Crystal, Space group, Functional, Result, expt.
tetragonal VMn₈, I4/mmm, PBEsol+DMFT, electronic heat capacity coefficient γ 102.24 mJ/(mol K²), -
Ti2WPt, Fm-3m, PBEsol+DMFT, electronic heat capacity coefficient γ 2.476 mJ/(mol K²), -
tetragonal Ti₂Au₃, P4/nmm, r²SCAN, energy above hull 8 meV/atom; cohesive energy 4.40 eV/atom; states at Fermi level 0.43 per eV per atom; unenhanced Sommerfeld coefficient 5.00 mJ/(mol K²); density 13.53 g/cm³; formation energy with spin-orbit coupling -0.507 eV/atom, -
orthorhombic ZrP₂, Pnma, r²SCAN, energy above hull 0.0 meV/atom; cohesive energy 5.24 eV/atom; states at Fermi level 0.13 per eV per atom; unenhanced Sommerfeld coefficient 0.90 mJ/(mol K²); density 5.03 g/cm³, density 5.098 g/cm³ (X-ray)
cubic LiFePt₆, Fm3̄m, r²SCAN, energy above hull 0.0 meV/atom; cohesive energy 5.43 eV/atom; states at Fermi level 0.66 per eV per atom; unenhanced Sommerfeld coefficient 12.48 mJ/(mol K²); density 17.72 g/cm³; formation energy with spin-orbit coupling -0.367 eV/atom, -
ScZrSb, I4/mmm, r²SCAN, energy above hull 7 meV/atom; cohesive energy 4.92 eV/atom; states at Fermi level 1.08 per eV per atom; unenhanced Sommerfeld coefficient 7.62 mJ/(mol K²); density 6.19 g/cm³; formation energy with spin-orbit coupling -0.835 eV/atom, -
trigonal Y₂ScN₃, P3̄m1, r²SCAN, vibrational entropy (50 K) 4.2 J/(mol K); vibrational entropy (100 K) 23.4 J/(mol K); vibrational entropy (200 K) 73.8 J/(mol K); vibrational entropy (298 K) 118.2 J/(mol K); vibrational entropy (600 K) 211.2 J/(mol K); vibrational entropy (1000 K) 285.0 J/(mol K), -
orthorhombic HfCrAl, Imma, r²SCAN, energy above hull 47 meV/atom; cohesive energy 4.75 eV/atom; states at Fermi level 0.85 per eV per atom; unenhanced Sommerfeld coefficient 6.00 mJ/(mol K²); density 8.40 g/cm³; formation energy with spin-orbit coupling -0.271 eV/atom, -